Within r²SCAN+rVV10, C18H48Ge5 (R3) is found to have a calculated VBM–CBM gap of 4.83 eV.